r²SCAN with HSE06's shift predicts that a-Ge47Te13Se40 (remark: a learned potential made the glass; this method failed a lab check: Tauc gap, between like materials) has a calculated Tauc gap energy E_T of 0.788 eV.
r²SCAN with HSE06's shift predicts that a-Ge40Sb13Se24S23 (remark: a learned potential made the glass; this method failed a lab check: Tauc gap, between like materials) has a calculated Tauc gap energy E_T of 0.924 eV.
r²SCAN with HSE06's shift predicts that a-(Y2O3)0.481(ZrO2)0.519 (remark: a learned potential made the glass) has a calculated Tauc gap energy E_T of 5.282 eV and an optical constant n at 633 nm of 2.056.
r²SCAN with HSE06's shift predicts that a-(Al2O3)0.242(HfO2)0.46(MgO)0.298 (remark: a learned potential made the glass) has a calculated Tauc gap energy E_T of 5.66 eV and an optical constant n at 633 nm of 1.870.
r²SCAN with HSE06's shift predicts that a-Sb51S49 (remark: a learned potential made the glass; this method failed a lab check: Tauc gap, between like materials) has a calculated Tauc gap energy E_T of 1.053 eV.
r²SCAN with HSE06's shift predicts that a-(Ta2O5)0.471(La2O3)0.21(HfO2)0.319 (remark: a learned potential made the glass) has a calculated Tauc gap energy E_T of 4.943 eV and an optical constant n at 633 nm of 2.072.
r²SCAN with HSE06's shift gives amorphous Ge37As22Se30S11 (remark: a learned potential made the glass; this method failed a lab check: Tauc gap, between like materials) a calculated Tauc gap energy E_T of 1.09 eV.
r²SCAN with HSE06's shift predicts that a-Ge49Se51 (remark: a learned potential made the glass; this method failed a lab check: Tauc gap, between like materials) has a calculated Tauc gap energy E_T of 0.900 eV.
r²SCAN with HSE06's shift gives a-(SiO2)0.936(P2O5)0.037(Al2O3)0.027 (remark: a learned potential made the glass) a calculated Tauc gap energy E_T of 7.633 eV and an optical constant n at 633 nm of 1.479.
r²SCAN with HSE06's shift gives amorphous Si61Ge26Ba13 oxide (remark: a learned potential made the glass) a calculated Tauc gap energy E_T of 5.620 eV and an optical constant n at 633 nm of 1.591.
r²SCAN with HSE06's shift predicts that a-Ge33Sb20Se41S6 (remark: a learned potential made the glass; this method failed a lab check: Tauc gap, between like materials) has a calculated Tauc gap energy E_T of 0.749 eV.
r²SCAN with HSE06's shift gives a-Si0.54Al0.46O0.795N0.65 (remark: a learned potential made the glass) a calculated Tauc gap energy E_T of 5.003 eV and an optical constant n at 633 nm of 1.816.